{"compound": "SiGe", "space_group": "Pmma", "method": "GFN1-xTB (tight binding)", "unit cell volume [Å³]": 92.41, "number of formula units Z": 2}
{"compound": "Li2MgIrGe", "space_group": "R3m", "method": "DFT-r2SCAN", "unit cell volume (hexagonal axes, Z = 3) [Å³]": 221.0}
{"compound": "orthorhombic As4 Ge1 Sn1 Zn2", "space_group": "Aem2, orthorhombic", "method": "DFT-r2SCAN", "unit cell volume [Å³]": 769.4, "number of formula units Z": 4}
{"compound": "rhombohedral Ag1 Sn3", "space_group": "R3̄m, rhombohedral", "method": "optB88-vdW", "unit cell volume (hexagonal axes, Z = 3) [Å³]": 338.8}